Calculated properties

formula, symmetry, functional, average QTAIM charge of Ca [e], average QTAIM charge of Cu [e], average QTAIM charge of Au [e], average QTAIM charge of As [e]
As₂AuCa₂Cu, P6̄m2, r2SCAN meta-GGA, 1.46, -0.12, -0.76, -1.02